First-principles data

| crystal | space group | theory | result |
|---|---|---|---|
| InCuO$_{3}$ | R3m, No. 160 | DFT (r2SCAN) | unit cell volume (hexagonal axes) 168.9 Å³; number of atoms in the cell 15; volume per atom 11.26 Å³ |
| cobalt distannide | C2/m, No. 12 | DFT (r2SCAN) | unit cell volume 232.7 Å³; number of atoms in the cell 12; volume per atom 19.39 Å³ |
| Co$_{2}$UB$_{2}$ | I4/mmm, No. 139 | DFT-PBEsol | volume of the conventional unit cell 107.0 Å³; number of formula units Z 2 |
| CdSnSeTe | I-4m2 | DFT-PBEsol | volume of the unit cell 426.4 Å³; number of formula units Z 4 |
| Ca2Eu2Bi2O | I4/mmm | r2SCAN+rVV10 | unit cell volume 382.9 Å³; number of formula units Z 2 |
| Bi$_{3}$LaO$_{6}$ | Cmcm, No. 63 | r2SCAN+rVV10 | cell volume (40 atoms) 664.8 Å³ |
| GaPdBaSi$_{2}$ | I4mm, No. 107 | mBEEF | unit cell volume (10 atoms) 204.4 Å³ |
| MoTiLi$_{2}$O$_{4}$ | P$\bar{6}$m2, No. 187 | SevenNet-l3i5 (machine-learned potential) | volume of the unit cell (Z = 1) 76.00 Å³ |
| CdMg$_{3}$O$_{4}$ | R$\bar{3}$m, No. 166 | DFT (r2SCAN) | volume of the conventional unit cell (hexagonal axes) 490.3 Å³; number of formula units Z 6; volume per atom 10.22 Å³ |
| GeH3I | Cmc21 | rev-vdW-DF2 | unit cell volume 398.4 Å³; number of formula units Z 4 |
| RuCoNi2Si8 | P4/mmm | PET-OMat-S (machine-learned potential) | cell volume (12 atoms) 163.8 Å³ |
| half-Heusler MnPtSb | - | DFT (LDA) | cell volume V (Z = 4) 224.8 Å³; volume per atom 18.73 Å³ |
| PdMg$_{9}$Si$_{10}$P$_{20}$ | I$\bar{4}$, No. 82 | DFT (r2SCAN) | volume of the unit cell (80 atoms) 1653 Å³ |
| SnGaHf$_{4}$C$_{2}$ | P$\bar{6}$m2, No. 187 | DFT-PBEsol | unit cell volume 131.4 Å³; number of atoms in the cell 8; volume per atom 16.43 Å³ |
| Ba2ZnZrS5 | Cm | DFT (r2SCAN) | unit cell volume (18 atoms) 457.0 Å³ |
| CuAu-ordered GaInSb$_{2}$ | - | DFT-PBE | unit-cell volume (4 atoms) 133.1 Å³ |
| HfW3C2N2 | C2/m | DFT (r2SCAN) | conventional cell volume 172.8 Å³; number of atoms in the cell 16; volume per atom 10.80 Å³ |
| SnCdAsP | I2$_{1}$2$_{1}$2$_{1}$, No. 24 | r2SCAN+rVV10 | unit cell volume 424.5 Å³; number of formula units Z 4 |
| TaTiCN | R3m, No. 160 | DFT (r2SCAN) | cell volume (hexagonal axes) 124.8 Å³; number of atoms in the cell 12 |
| Cu$_{2}$Ni$_{3}$ | R$\bar{3}$m, No. 166 | DFT (r2SCAN) | unit-cell volume (hexagonal axes, 15 atoms) 162.8 Å³ |
| Mn$_{4}$Si$_{3}$ | P2$_{1}$/c, No. 14 | DFT (r2SCAN) | unit cell volume (56 atoms) 686.6 Å³; volume per atom 12.26 Å³ |
| SnAl$_{2}$Co$_{2}$Si | Imma, No. 74 | hybrid DFT (HSE06) | volume of the conventional unit cell 359.4 Å³; number of formula units Z 4 |
| K2Pb2S3 | I213 | DFT (r2SCAN) | unit cell volume (28 atoms) 898.5 Å³ |
| MnCs$_{2}$Br$_{6}$ | Fm$\bar{3}$m, No. 225 | r2SCAN+U+rVV10 | unit cell volume (Z = 4) 1175 Å³ |